Task: estimate the DFT (r2SCAN) result for LaAlSi (P-6m2).
Answer: interband ε<sub>2</sub> at 0.5 eV 65, interband ε<sub>2</sub> at 0.75 eV 50, interband ε<sub>2</sub> at 1 eV 36, interband ε<sub>2</sub> at 1.25 eV 30, interband ε<sub>2</sub> at 1.5 eV 37 and interband ε<sub>2</sub> at 2 eV 11

Q: What does HSE06+SOC give for conduction-band electrons in trigonal BaSr<sub>2</sub>O<sub>3</sub> (P-3m1, trigonal)?
A: The Seebeck coefficient (1e+18 cm⁻³ doping, 300 K) is -523 μV K⁻¹, the Seebeck coefficient (1e+19 cm⁻³ doping, 300 K) is -326 μV K⁻¹, the Seebeck coefficient (1e+20 cm⁻³ doping, 300 K) is -146 μV K⁻¹ and the Seebeck coefficient (1e+21 cm⁻³ doping, 300 K) is -38 μV K⁻¹.

Q: What does hybrid DFT (HSE06) give for Cr<sub>In</sub> in orthorhombic barium indate (Wyckoff site 4b, x = 0.25, y = 0.56, z = 0.03) (remark: further charges may be stable)?
A: The trap level E<sub>t</sub> − E<sub>v</sub> (2+/+) is 0.84 eV and the trap depth E<sub>c</sub> − E<sub>t</sub> (2+/+) is 1.35 eV.

Task: estimate the DFT (r2SCAN) result for orthorhombic CaAg<sub>4</sub>Al (Cmmm, orthorhombic).
Answer: average atomic basin volume of calcium from Bader analysis 15.0 Å3, average atomic basin volume of silver from Bader analysis 22.9 Å3 and average atomic basin volume of aluminum from Bader analysis 13.7 Å3

Task: estimate the DFT (r2SCAN) result for cubic Zn<sub>3</sub>MnS<sub>4</sub> (P-43m, cubic).
Answer: AFM ordering temperature (T<sub>N</sub>) 11 K, T<sub>ord</sub> (mean field) 21 K, Weiss temperature -63 K, bandwidth of the spin-wave dispersion 3.9 meV, maximum magnon velocity 3.1 km s⁻¹ and min. magnon speed 1.0 km s⁻¹

Q: What does r2SCAN+U give for cubic Y<sub>3</sub>Ga<sub>3</sub>Cr<sub>2</sub>O<sub>12</sub> (Ia-3d, cubic) (calculated at 600 K)?
A: The median mean free path (MFP) of heat-conducting phonons is 48 nm, the median group velocity v<sub>g</sub> of the heat carriers is 3.8 km s⁻¹ and the median relaxation time τ of the heat carriers is 12 ps.

Task: estimate the DFT (r2SCAN) result for LaRhSn2 (Cmcm).
Answer: mean atomic volume 23.8 Å3/atom

Q: What does r2SCAN+rVV10 give for Ag(001) on C(110) (diamond structure)?
A: The interlayer distance at the interface is 2.01 Å.

Task: estimate the DFT (r2SCAN) result for orthorhombic Ti<sub>6</sub>C<sub>4</sub>Bi (Cmcm, orthorhombic).
Answer: real relative permittivity (n² − k²) at 633 nm 6.3 and imaginary part of the dielectric function at 633 nm 17

Q: What does DFT (r2SCAN) give for monoclinic TaPd<sub>5</sub> (C2/m, monoclinic)?
A: The elastic constant C<sub>44</sub> is 69.6 GPa, the elastic constant C<sub>55</sub> is 64.6 GPa, the elastic constant C<sub>66</sub> is 74.0 GPa, the elastic constant C<sub>15</sub> is 29.9 GPa, the elastic constant C<sub>25</sub> is -38.9 GPa and the elastic constant C<sub>35</sub> is 0.7 GPa.

Q: What does BEEF-vdW give for orthorhombic SnSi<sub>2</sub>CGe<sub>2</sub> (Imm2, orthorhombic)?
A: The density of electronic states g(E) within roughly 0.2 eV on either side of the Fermi level is 0.215 states/eV per atom.

Task: estimate the DFT (r2SCAN) result for orthorhombic MnCuAu<sub>2</sub> (Pmmn, orthorhombic).
Answer: total DOS at the Fermi energy calculated with SOC 0.36 per eV per atom

Task: estimate the GAM result for tetragonal gallium vanadate (I-4, tetragonal) (remark: without LO-TO splitting).
Answer: highest Γ-point phonon frequency 921 cm⁻¹

Q: What does r2SCAN with HSE06 band edges give for Al<sub>Sn</sub> in monoclinic TiSnO<sub>4</sub> (Cm, monoclinic) (on the 2a site, fractional coordinates 0.68, 0, 0.15)?
A: The trap level E<sub>t</sub> − E<sub>v</sub> (0/-) is 0.58 eV and the trap depth E<sub>c</sub> − E<sub>t</sub> (0/-) is 3.09 eV.

Q: What does DFT (r2SCAN) give for tetragonal Sr<sub>2</sub>IrCuC (P4/mmm, tetragonal)?
A: The density is 6.435 g/cm3, the average nearest-neighbor distance is 2.526 Å, the cell parameter a is 5.461 Å, the length of lattice vector c is 3.834 Å and the mean distance between the copper site and the 8 closest atoms is 3.336 Å.

Task: estimate the DFT (PBEsol) result for rhombohedral ordered Ga<sub>0.4</sub>Al<sub>0.6</sub>Sb (R3m, rhombohedral) (at 4 GPa) (remark: doubtful).
Answer: static dielectric constant ε<sub>0</sub> 14.3

Q: What does r2SCAN with HSE06 band edges give for Zr<sub>Y</sub> in X1 phase YSO (4e site (0.03, 0.13, 0.23))?
A: The unpaired electron number in the q = +1 state is 0.00, the unpaired electron number in the q = 0 state is 1 and the unpaired electron number in the q = -1 state is 2.

Task: estimate the DFT (r2SCAN) result for RhTi6N4 (Cmcm).
Answer: intraband plasma frequency 3.11 eV, rms band velocity at the Fermi level 2.85 ×10⁵ m/s, bulk resistivity × electron mean free path 15.8 ×10⁻¹⁶ Ω m², minimum plasma energy ħω_p 2.56 eV, largest principal plasma frequency 3.62 eV and best-axis ρλ 12.8 ×10⁻¹⁶ Ω m²

Q: What does HSE12s give for hexagonal MgCuP (P6<sub>3</sub>mc, hexagonal)?
A: The theoretical E<sub>gap</sub> is 0.99 eV.

Task: estimate the DFT-LDA result for Hf<sub>Y</sub> in monoclinic YRh<sub>2</sub>PtB (P2/m, monoclinic) (substitution level 1/6).
Answer: density of electronic states g(E) within roughly 0.4 eV on either side of the Fermi level 0.330 states/eV per atom

Q: What does r2SCAN+U give for rhombohedral MnFeTi(PO<sub>4</sub>)<sub>3</sub> (R3c, rhombohedral)?
A: The gravimetric heat capacity at constant volume (298 K) is 0.665 J/(g K).

Task: estimate the vdW-DF-cx result for trigonal Cs<sub>3</sub>Bi<sub>2</sub>I<sub>6</sub>Cl<sub>3</sub> (P-3m1, trigonal).
Answer: E<sub>form</sub> -1.20 eV per atom

Q: What does HSE06+SOC give for holes in CuMg2GaSe4 (I-42m)?
A: The Seebeck coefficient (1e+18 cm⁻³ doping, 600 K) is 680 μV K⁻¹, the Seebeck coefficient (1e+19 cm⁻³ doping, 600 K) is 483 μV K⁻¹, the Seebeck coefficient (1e+20 cm⁻³ doping, 600 K) is 293 μV K⁻¹ and the Seebeck coefficient (1e+21 cm⁻³ doping, 600 K) is 139 μV K⁻¹.

Task: estimate the r2SCAN+rVV10 result for triclinic ordered Ge<sub>2</sub>ZnO<sub>2</sub>Br<sub>1.5</sub>Cl<sub>0.5</sub> (P1, triclinic).
Answer: largest Cl–ligand distance in the first coordination shell 2.439 Å